Computed values

crystal  symmetry  functional  result
cubic barium zirconium selenide Ba6ZrSe8  No. 225  optB88-vdW  unit cell volume (60 atoms) 2254 Å³
cubic PtAgZn2 intermetallic  No. 225  r2SCAN  unit cell volume 235.8 Å³; number of atoms in the cell 16; volume per atom 14.74 Å³
In2AlN2  P-4  r2SCAN  unit cell volume (Z = 16) 1231 Å³; volume per atom 15.39 Å³
monoclinic Cs2TiF2Br4  No. 12  r2SCAN  unit cell volume (Z = 2) 589.7 Å³; volume per atom 32.76 Å³